Computed values

Crystal, Space group, Theory, Result
SnSiO₄, I4₁/amd, HSE06 hybrid DFT, unit cell volume 252.5 Å³; number of formula units Z 4
InSb₃STe₅, Cm, rVV10, unit cell volume 648.4 Å³; number of formula units Z 2; volume per atom 32.42 Å³
ordered GaP₀.₅As₀.₅, F4̄3m, GGA-PBEsol, unit cell volume (64 atoms) 1366 Å³
ordered Cs₀.₇₅Na₀.₂₅Au, Pm3̄m, B3PW91, unit cell volume 378.6 Å³; number of atoms in the cell 8; volume per atom 47.33 Å³
ZnCd₄Te₅, I4̄, HSE06 hybrid DFT, unit cell volume 679.3 Å³; number of formula units Z 2
Ta₆CN, P3̄1c, r2SCAN meta-GGA, unit cell volume 238.6 Å³; number of atoms in the cell 16; volume per atom 14.91 Å³
LaPdInGa2, Imm2, SevenNet-l3i5 (machine-learned potential), unit cell volume 220.2 Å³; number of atoms in the cell 10
Sr3CaS4, P4/mmm, GGA-PBEsol, unit cell volume (8 atoms) 204.8 Å³
9R-barium ruthenate, R3̄m, r2SCAN meta-GGA, unit cell volume (hexagonal axes) 618.6 Å³; number of atoms in the cell 45
copper(I) oxide, P6₄22, r2SCAN meta-GGA, unit cell volume 108.6 Å³; number of formula units Z 3
Ca2MgPd2, Immm, GGA-PBEsol, unit cell volume (10 atoms) 220.8 Å³; volume per atom 22.08 Å³
Ta₃AgO₈, Ibam, HSE06 hybrid DFT, unit cell volume (Z = 4) 531.4 Å³; volume per atom 11.07 Å³